Computed values

Compound; Space group; Theory; Remark; Result
orthorhombic triiron boride; Pnma; r2SCAN; doubtful; unit cell volume (Z = 4) 159.1 Å³
tetragonal ScGaN₂; P4/mmm; r2SCAN; -; "unit cell volume 42.39 Å³; number of formula units Z 1"
YCo2Ga2; P4/nmm; MACE-MPA-0 (machine-learned potential); -; unit cell volume (Z = 2) 161.5 Å³
tetragonal Cu₂Co₃Ni₃; P4̄m2; PET-OMat-S (machine-learned potential); -; "unit cell volume 88.54 Å³; number of atoms in the cell 8; volume per atom 11.07 Å³"